β-tungsten trioxide (Pbcn) (+2.4% axial strain in the [001] direction) was studied in HSE, where its longest distance from W to its first shell of neighbours equals 2.138 Å.